formula	symmetry	case	theory	remark	result
Ba3IrC3N3	P6_3/m	N vacancy	DD-RSH-CAM	-	trap level E_t − E_v (0/1+) 0.90 eV; trap depth E_c − E_t (0/1+) 0.59 eV; trap level E_t − E_v (1-/0) 1.16 eV; trap depth E_c − E_t (1-/0) 0.33 eV
CsCdBr3	P63/mmc	interstitial H	hybrid DFT (HSE06)	-	trap level E_t − E_v (1-/1+) 2.68 eV; trap depth E_c − E_t (1-/1+) 1.43 eV
stibioclaudetite (SbAsO3)	-	vanadium-on-As substitution	hybrid DFT (HSE06)	-	trap level E_t − E_v (2-/1-) 3.72 eV; trap depth E_c − E_t (2-/1-) 0.78 eV; trap level E_t − E_v (4-/2-) 3.97 eV; trap depth E_c − E_t (4-/2-) 0.53 eV
Al4GaSb5	Imm2	Sb vacancy, site 2b at 0 0.5 0.75	DD-RSH-CAM	further charges may be stable	trap level E_t − E_v (3-/1-) 1.15 eV
amorphous ZrO (atomic ratio Zr:O = 33.3:66.7)	-	Cu in an interstitial position, mean over sites	hybrid DFT (HSE06)	this method failed its lab check; a learned potential made the glass	trap level E_t − E_v (2+/3+) 0.68 eV; trap depth E_c − E_t (2+/3+) 4.53 eV; trap level E_t − E_v (1+/2+) 2.13 eV; trap depth E_c − E_t (1+/2+) 3.08 eV; trap level E_t − E_v (0/1+) 4.51 eV; trap depth E_c − E_t (0/1+) 0.70 eV
Y2ZnSe4	Fd-3m	Li on Zn's site	r2SCAN+rVV10 with HSE06 band edges	-	trap level E_t − E_v (1-/0) 0.05 eV; trap depth E_c − E_t (1-/0) 1.01 eV
K2Rb2OI2	I4/mmm	Te-on-I substitution	r2SCAN+rVV10 with HSE06 band edges	further charges may be stable	trap level E_t − E_v (1-/0) 0.96 eV; trap depth E_c − E_t (1-/0) 1.48 eV
bismuthinite (Bi2S3)	-	S vacancy, site 4c at 0.21 0.25 0.31	DD-RSH-CAM	further charges may be stable	trap level E_t − E_v (0/2+) 1.58 eV; trap depth E_c − E_t (0/2+) 0.35 eV
amorphous In2O3	-	Se on In's site, mean over sites	DFT (r2SCAN)	the same calculation in HSE06 failed its lab check; a learned potential made the glass	trap level E_t − E_v (2+/3+) 0.56 eV; trap level E_t − E_v (1+/2+) -0.13 eV; trap level E_t − E_v (0/1+) 2.20 eV; trap level E_t − E_v (1+/3+) 0.21 eV
LiTlS	P4/nmm	Tl vacancy	r2SCAN+rVV10 with HSE06 band edges	-	trap level E_t − E_v (1-/0) 0.01 eV; trap depth E_c − E_t (1-/0) 1.50 eV
beta-TeO2	Pbca	interstitial O	hybrid DFT (HSE06)	further charges may be stable	trap level E_t − E_v (2-/0) 1.95 eV; trap depth E_c − E_t (2-/0) 1.34 eV
GaIn7O12	C2/c	Ga vacancy	r2SCAN with HSE06 band edges	-	trap level E_t − E_v (1+/2+) 0.80 eV; trap depth E_c − E_t (1+/2+) 1.86 eV
InZn3AgS5	P1	H in an interstitial position	hybrid DFT (HSE06)	-	trap level E_t − E_v (1-/1+) 2.02 eV; trap depth E_c − E_t (1-/1+) 0.38 eV
CdMgTe2	Pmc2_1	Te vacancy, site 2a at 0 0.16 0.63	hybrid DFT (HSE06)	further charges may be stable	trap level E_t − E_v (0/2+) 1.26 eV; trap depth E_c − E_t (0/2+) 1.16 eV; trap level E_t − E_v (2-/0) 2.23 eV; trap depth E_c − E_t (2-/0) 0.18 eV
beta-Si3N4	-	vacancy-H pair (V_N–H_i)	hybrid DFT (HSE06)	-	trap level E_t − E_v (3-/2-) 5.67 eV; trap depth E_c − E_t (3-/2-) 0.10 eV
WMoS4	Amm2	Pm on W's site	hybrid DFT (HSE06)	further charges may be stable; 4f levels left out	trap level E_t − E_v (1-/0) 0.10 eV; trap depth E_c − E_t (1-/0) 1.43 eV
TaInSr2O6	P2_1/c	Ni-on-Ta substitution	r2SCAN with HSE06 band edges	-	trap level E_t − E_v (3-/2-) 3.04 eV; trap depth E_c − E_t (3-/2-) 2.80 eV
Zn2Si2SbAs3	C2	P on Si's site	DD-RSH-CAM	-	trap level E_t − E_v (0/1+) 1.12 eV; trap depth E_c − E_t (0/1+) 0.28 eV; trap level E_t − E_v (1-/0) 1.37 eV
4H-SiC	-	B-C pair (B_C–C_i)	hybrid DFT (HSE06)	B_C–C_i(+1) has rearranged away from the named sites	trap level E_t − E_v (1-/1+) 2.64 eV; trap depth E_c − E_t (1-/1+) 0.50 eV
HfCa6O8	Fm-3m	F-on-O substitution, site 24e at 0.22 0 0	hybrid DFT (HSE06)	further charges may be stable	trap level E_t − E_v (0/1+) 5.77 eV; trap depth E_c − E_t (0/1+) 0.08 eV
amorphous TaO (atomic ratio Ta:O = 28.6:71.4)	-	Ga-on-Ta substitution, mean over sites	hybrid DFT (HSE06)	this method failed its lab check; a learned potential made the glass	trap level E_t − E_v (1-/0) 2.11 eV; trap depth E_c − E_t (1-/0) 2.77 eV; trap level E_t − E_v (2-/1-) 1.16 eV; trap depth E_c − E_t (2-/1-) 3.72 eV; trap level E_t − E_v (2-/0) 1.64 eV; trap depth E_c − E_t (2-/0) 3.25 eV
CuMg2GaSe4	I-42m	Mg vacancy	hybrid DFT (HSE06)	further charges may be stable	trap level E_t − E_v (0/2+) 0.02 eV; trap depth E_c − E_t (0/2+) 2.19 eV; trap level E_t − E_v (1-/0) 0.48 eV; trap depth E_c − E_t (1-/0) 1.74 eV; trap level E_t − E_v (2-/1-) 0.96 eV; trap depth E_c − E_t (2-/1-) 1.25 eV
GaO	P41212	O vacancy	hybrid DFT (HSE06)	-	trap level E_t − E_v (0/2+) 1.54 eV; trap depth E_c − E_t (0/2+) 3.32 eV; trap level E_t − E_v (1-/0) 3.98 eV; trap depth E_c − E_t (1-/0) 0.88 eV; trap level E_t − E_v (2-/1-) 4.31 eV; trap depth E_c − E_t (2-/1-) 0.55 eV
polar orthorhombic HfO2	Pca2_1	Si-O pair (Si_Hf–O_i)	DFT (r2SCAN)	-	trap level E_t − E_v (1+/2+) 0.11 eV; trap level E_t − E_v (0/1+) 0.52 eV; trap level E_t − E_v (2-/0) 1.43 eV